Computed values

triclinic CaLaMnSnO6 (space group P1, triclinic), Sn-119 Moessbauer spectrometry by r2SCAN meta-GGA → mean IS (vs. CaSnO3 or SnO2) 0.19 mm/s
tetragonal La2Pt3GaSn4 (space group P-4m2, tetragonal), Sn-119 Moessbauer spectrometry by r2SCAN meta-GGA → mean IS (vs. CaSnO3 or SnO2) 1.66 mm/s
triclinic CrSnSe2 (space group P1, triclinic), Sn-119 Moessbauer spectrometry by r2SCAN meta-GGA → mean IS (vs. CaSnO3 or SnO2) 3.36 mm/s